Calculated properties

Compound  Symmetry  Case  observed  Method  Remark  Result
AuSb2  Pa-3  at 2 GPa  -  PET-OMAD-S (machine-learned potential)  -  polycrystalline shear modulus in the Voigt-Reuss-Hill approximation 25.27 GPa; modulus of elasticity (Hill average) 69.49 GPa; elastic stiffness coefficient c<sub>11</sub> 133.6 GPa; elastic stiffness coefficient c<sub>12</sub> 72.10 GPa; elastic stiffness coefficient c<sub>44</sub> 22.15 GPa; VRH Poisson's ratio 0.375
titanium selenide TiSe  Pnma  -  -  DFT (PBE)  -  shear modulus 62 GPa; elastic modulus (E) 156 GPa
cadmium iron fluoride CdFeF<sub>4</sub>  Pmn2<sub>1</sub>  -  -  r2SCAN+U  -  atomic volume 13.7 Å3/atom
intermetallic Au<sub>3</sub>Cu  Pm-3m  -  resistivity = 3.7 μΩ cm (ordered L1_2, 298 K, phonon part only, residual resistivity subtracted)  DFT (PBEsol)  -  electron-phonon resistivity at 300 K 4.8 uOhm cm
cadmium manganese selenide CdMnSe<sub>2</sub>  P-4m2  -  -  r2SCAN+rVV10  -  ΔE<sub>f</sub> -0.81 eV per atom
titanium platinum silicide TiPtSi<sub>4</sub>  Amm2  -  -  DFT-LDA  doubtful: it includes the strain energy of another functional's geometry  ΔE<sub>f</sub> -0.31 eV per atom
titanium tin boride Ti<sub>3</sub>Sn<sub>2</sub>B<sub>4</sub>  P-6m2  -  -  DFT (PBE)  -  ρ<sub>calc</sub> 6.08 g/cc; decomposition energy ΔE<sub>d</sub> (compound minus competing phases) 55 meV/atom; cohesive energy per atom 5.98 eV per atom; DOS(E<sub>F</sub>) 0.25 per eV per atom
magnesium oxide MgO  Fm-3m  -  band gap = 7.7 eV (approximate)  DD-r2SCANH  -  computed energy gap 8.65 eV